DFT results

Si0.511C0.278N0.211:H glass (10 at.% H, 2.580 g/cc)
functional: r²SCAN+rVV10
remark: a learned potential made the glass; this method failed its lab check; its conductivities tend to be low
κAF at 300 K: 1.07 W m⁻¹ K⁻¹
thermal diffusivity (300 K): 0.542 mm²/s

HfAlON glass (30.4 at.% Hf, 9.6 at.% Al, 30 at.% O and 30 at.% N)
functional: r²SCAN+rVV10
remark: a learned potential made the glass; this method failed its lab check; its conductivities tend to be low
κAF at 300 K: 0.781 W m⁻¹ K⁻¹
thermal diffusivity (300 K): 0.318 mm²/s

titanium tantalum oxide glass (Ti0.89Ta0.11O2.055)
functional: r²SCAN+rVV10
remark: a learned potential made the glass; this method failed its lab check; its conductivities tend to be low
κAF at 300 K: 1.09 W m⁻¹ K⁻¹
thermal diffusivity (300 K): 0.418 mm²/s

SiYON glass (32.7 at.% Si, 9.2 at.% Y, 15.7 at.% O and 42.4 at.% N)
functional: r²SCAN+rVV10
remark: a learned potential made the glass; this method failed its lab check; its conductivities tend to be low
κAF at 300 K: 0.980 W m⁻¹ K⁻¹
thermal diffusivity (300 K): 0.471 mm²/s

amorphous Ti43Nb29Si28 oxide
functional: r²SCAN+rVV10
remark: a learned potential made the glass; this method failed its lab check; its conductivities tend to be low
κAF at 300 K: 0.879 W m⁻¹ K⁻¹
thermal diffusivity (300 K): 0.401 mm²/s

amorphous Zr57Si26Hf17 oxide
functional: r²SCAN+rVV10
remark: a learned potential made the glass; this method failed its lab check; its conductivities tend to be low
κAF at 300 K: 0.856 W m⁻¹ K⁻¹
thermal diffusivity (300 K): 0.362 mm²/s

S-Ge-As glass (21 at.% Ge and 20 at.% As, balance S)
functional: r²SCAN+rVV10
remark: a learned potential made the glass; this method failed its lab check; its conductivities tend to be low
κAF at 300 K: 0.200 W m⁻¹ K⁻¹
thermal diffusivity (300 K): 0.147 mm²/s

Se-Te-Ge-Si glass (25 at.% Te, 24 at.% Ge and 10 at.% Si, balance Se)
functional: r²SCAN+rVV10
remark: a learned potential made the glass; this method failed its lab check; its conductivities tend to be low
κAF at 300 K: 0.140 W m⁻¹ K⁻¹
thermal diffusivity (300 K): 0.114 mm²/s